- NiTi2 [I4/mmm, #139]: AM05 unit cell volume 84.43 Å³, number of formula units Z 2
- Co2Nb3TaSi4 [Cm, #8]: PBEsol unit cell volume 276.6 Å³, number of formula units Z 2
- Hf4VRu [P4/mmm]: optPBE-vdW (remark: not the ground state) cell volume 114.9 Å³, number of atoms in the cell 6, volume per atom 19.16 Å³
- Pb3HgTe4 [Pm]: SevenNet-l3i5 (machine-learned potential) (remark: doubtful: it relaxed to a cell whose proportions differ from the given one's by over 8%) unit cell volume 352.7 Å³, number of atoms in the cell 8
- TaCrW [P-4m2]: PBEsol unit-cell volume (12 atoms) 183.5 Å³, volume per atom 15.29 Å³
- GeO2 [C2/m]: rigid-ion Morse (force field) volume of the conventional unit cell (72 atoms) 1726 Å³
- MgZn3O4 [Cm]: HSE06 unit-cell volume (16 atoms) 190.4 Å³, volume per atom 11.90 Å³
- ThOTe [P4/nmm, #129]: RPBE (remark: it relaxed far from the starting structure) conventional cell volume (6 atoms) 188.8 Å³